First-principles data

compound  space group  case  theory  remark  result
CdTe  P6422  Te vacancy  r²SCAN+rVV10 with HSE06 band edges  further charges may be stable  transition level above valence band (+2/0) 0.89 eV; transition level below conduction band (+2/0) 0.03 eV
monoclinic C$_{10}$H$_9$ClN$_2$O$_4$  P2$_1$, monoclinic  -  hybrid DFT (HSE06)  -  computed band gap 3.24 eV
R-3m HgIn(01-12) on P3121 AlAsO4(01-12)  -  -  r²SCAN+rVV10  this method failed a lab check: work of separation  work of separation 1.00 J/m²
MgCdSe2  P3m1  Cd on Se's site, site 1a at 0 0 0.63, in the growth that favours it most  r²SCAN+rVV10 with HSE06 band edges  -  formation energy with Fermi level at valence band top (charge +2) -0.76 eV; formation energy with Fermi level at valence band top (charge +1) 0.80 eV; formation energy with Fermi level at valence band top (charge 0) 2.52 eV; formation energy with Fermi level at valence band top (charge -1) 5.22 eV; formation energy with Fermi level at valence band top (charge -2) 8.05 eV
orthorhombic Ta$_2$O$_2$(SO$_4$)$_3$  Pna2$_1$, orthorhombic  -  DFT (r2SCAN)  -  electron mass (along a) 2.1 m_e; electron mass (along b) 18 m_e
monoclinic Y$_3$In$_2$Ga$_2$  C2/m, monoclinic  -  DFT (r2SCAN)  -  net moment 0.07 μB per atom
tetragonal Na$_5$CuO$_2$Te  P4/mmm, tetragonal  -  DFT (r2SCAN)  -  bulk over shear modulus 2.13; longitudinal sound speed 4.37 km/s; transverse sound speed 2.35 km/s; mean sound speed 2.62 km/s; Debye temperature 285 K; minimum lattice thermal conductivity 0.68 W/(m K)
rhombohedral Hf$_2$PtAl$_3$  R-3m, rhombohedral  -  DFT (r2SCAN)  -  elastic constant (C11) 279 GPa; elastic constant (C12) 80.3 GPa; elastic constant (C13) 93.1 GPa; elastic constant (C33) 300 GPa; elastic constant (C44) 104 GPa; elastic constant (C14) 0.8 GPa